{"formula": "monoclinic ordered In0.25Ga0.75P", "sg": "Pm, No. 6", "xc": "GFN1-xTB (tight binding)", "lowest optical phonon at the zone centre (negative if imaginary) [cm⁻¹]": 52.85}
{"formula": "NaBaSF", "sg": "P4/nmm", "xc": "DFT-LDA", "lowest optical phonon at the zone centre (negative if imaginary) [cm⁻¹]": 81.11, "mean electronic relative permittivity": 3.886, "long-wavelength refractive index (mean over directions)": 1.971, "birefringence (extraordinary less ordinary index)": -0.079}
{"formula": "lonsdaleite germanium", "case": "uniaxial strain ∥ [1-100]: +2%, transverse dimensions constant", "xc": "r²SCAN", "lowest optical phonon at the zone centre (negative if imaginary) [cm⁻¹]": 57.05}
{"formula": "CuNbO3", "sg": "C2/m", "xc": "r²SCAN", "lowest optical phonon at the zone centre (negative if imaginary) [cm⁻¹]": 37.65}
{"formula": "hexagonal tripotassium phosphide (K3P)", "sg": "P6_3/mmc, No. 194", "case": "(0001) in-plane biaxial strain of +3.6%", "xc": "GGA-PBEsol", "lowest optical phonon at the zone centre (negative if imaginary) [cm⁻¹]": 52.07}
{"formula": "orthorhombic ordered SrRu2GeAs0.5P0.5", "sg": "Amm2, No. 38", "case": "(100) in-plane biaxial strain of -1%", "xc": "r²SCAN", "lowest optical phonon at the zone centre (negative if imaginary) [cm⁻¹]": 110.8}
{"formula": "chalcopyrite ZnSnN2", "sg": "I-42d", "case": "at 7.5 GPa", "xc": "GGA-PBEsol", "lowest optical phonon at the zone centre (negative if imaginary) [cm⁻¹]": 133.8}
{"formula": "trigonal CrNbWN3", "sg": "P3m1, No. 156", "xc": "GGA-PBEsol", "remark": "not the ground state; doubtful", "lowest optical phonon at the zone centre (negative if imaginary) [cm⁻¹]": 130.9}
{"formula": "Heusler Co2MnSb", "sg": "Fm-3m", "case": "at 1.5 GPa", "xc": "r²SCAN", "lowest optical phonon at the zone centre (negative if imaginary) [cm⁻¹]": 202.2}
{"formula": "rhombohedral K5H4F", "sg": "R-3m, No. 166", "case": "applied [0001]–[11-20] shear of +1.2%", "xc": "GGA-PBEsol", "lowest optical phonon at the zone centre (negative if imaginary) [cm⁻¹]": 49.84}
{"formula": "rhombohedral ordered GaP0.25As0.25Sb0.5", "sg": "R3m, No. 160", "case": "pressure: 3 GPa", "xc": "GGA-PBEsol", "lowest optical phonon at the zone centre (negative if imaginary) [cm⁻¹]": 36.39}
{"formula": "tetragonal Ti3RePd2", "sg": "P4/mmm, No. 123", "xc": "GGA-PBEsol", "lowest optical phonon at the zone centre (negative if imaginary) [cm⁻¹]": 82.03}
{"formula": "tetragonal La2Cr2O3Te2", "sg": "I4/mmm, No. 139", "xc": "r²SCAN", "remark": "not the ground state", "lowest optical phonon at the zone centre (negative if imaginary) [cm⁻¹]": 66.30}
{"formula": "Mo3Al", "sg": "Immm", "xc": "MACE-MPA-0 (machine-learned potential)", "lowest optical phonon at the zone centre (negative if imaginary) [cm⁻¹]": 138.7}
{"formula": "tetragonal CaSnP2", "sg": "I-42d, No. 122", "xc": "HSE", "lowest optical phonon at the zone centre (negative if imaginary) [cm⁻¹]": 80.37}
{"formula": "tetragonal La6InAgZn4", "sg": "I4/mmm, No. 139", "xc": "r²SCAN", "lowest optical phonon at the zone centre (negative if imaginary) [cm⁻¹]": 26.39}